- monazite lanthanum chromate(V): HSE06 hybrid DFT heat of formation -2.58 eV per atom